Calculated properties

| Compound | Functional | Remark | Result |
|---|---|---|---|
| cubic TiC(100) with a γ′-Cu3Al(001) overlayer | r2SCAN+rVV10 | - | work of separation 2.21 J/m²; d_min (film–substrate) 1.95 Å; contact potential difference 0.253 eV |
| hcp Tl(10-11) with an orthorhombic NiGe(001) overlayer, coincidence cell 3 | r2SCAN+rVV10 | - | work of separation 1.50 J/m²; d_min (film–substrate) 2.67 Å; contact potential difference 0.988 eV |
| Immm Nb3B4(001) on P63/m Nb3S4(10-10) | r2SCAN+rVV10 | - | work of separation 2.94 J/m²; d_min (film–substrate) 2.38 Å; contact potential difference -1.13 eV |
| hexagonal NiSb(10-11) with a cubic YP(100) overlayer | r2SCAN+rVV10 | - | work of separation 1.80 J/m²; d_min (film–substrate) 2.30 Å; contact potential difference -0.43 eV |
| fcc Cu(100) with an orthorhombic ZrTe5(010) overlayer | r2SCAN+rVV10 | - | work of separation 0.999 J/m²; d_min (film–substrate) 2.43 Å; contact potential difference -0.160 eV |
| TiC(001) covered by Cr(110) | r2SCAN+rVV10 | - | work of separation 3.47 J/m²; metal–substrate work of adhesion Wa (not exceeding 2σ_metal) 3.47 J/m²; Young's contact angle 84 °; interlayer distance at the interface 1.61 Å |
| trigonal SnS2(0001) with a B2 TiTc(100) overlayer | r2SCAN+rVV10 | this method failed a lab check: work of separation | work of separation 4.17 J/m² |
| P-4m2 InGaSb2(100) [zincblende (110)] on P21/m Bi2In4S9(001) | r2SCAN+rVV10 | - | work of separation 0.589 J/m²; d_min (film–substrate) 2.30 Å; interfacial dipole shift -0.473 eV |
| cubic ScAs(100) with a hexagonal Ti(10-11) overlayer | r2SCAN+rVV10 | - | work of separation 2.99 J/m²; d_min (film–substrate) 2.59 Å; contact potential difference -0.120 eV |
| tetragonal CuGaS2(110) with a pyrochlore Gd2Ti2O7(110) overlayer | r2SCAN+rVV10 | - | work of separation 0.779 J/m²; d_min (film–substrate) 1.87 Å; interfacial dipole shift -1.35 eV |
| Cmc21 SrBi2Ta2O9(100) on I4mm BaSrTi2O6(110) [perovskite (100)] | r2SCAN+rVV10 | - | work of separation 1.99 J/m²; d_min (film–substrate) 1.93 Å; interfacial dipole shift 1.26 eV |
| I4/mcm AgAuF4(101) on P63/mmc BN(0001) | r2SCAN+rVV10 | - | work of separation 0.20 J/m²; d_min (film–substrate) 2.72 Å; interfacial dipole shift 0.96 eV |